YNiSi3 (space group Cmmm)
functional: r2SCAN0
formation energy: -0.71 eV per atom

orthorhombic Ba2IrO5 (space group Pnma), evaluated at temperature T = 600 K
functional: r2SCAN
median free path (heat carriers): 6.2 nm
median speed (heat carriers): 2.2 km/s
median lifetime (heat carriers): 2.6 ps